Calculated properties

According to r2SCANh, K$_3$B$_5$O$_8$(OH)$_2$ (Fdd2, no. 43) has a volume of the conventional unit cell of 2024 Å³ and a number of formula units Z of 8.
At the PBE level, Y2CI2 (P-3m1) shows a conventional cell volume (5 atoms) of 152.6 Å³.
According to r2SCAN+rVV10, Ag$_3$Te$_2$S (Cmcm, no. 63) has a volume of the conventional unit cell (Z = 4) of 634.3 Å³.
According to HSE06+D3, spinel MnFe2O4 (Fd-3m) (remark: D3 may have made this false) has a volume of the conventional unit cell (Z = 8) of 604.8 Å³ and a volume per atom of 10.80 Å³.